Simulation summary

CdGeN2 (cadmium germanium nitride) (space group P3m1), +1% biaxial strain in the (0001) plane / DFT-PBE / density of states within about 0.2 eV of the Fermi level 0.149 states/eV per atom / energy relative to the unstrained cell 1.491 meV/atom / mean in-plane stress, positive in tension 1.965 GPa / mean Fermi velocity 1.797 10⁵ m/s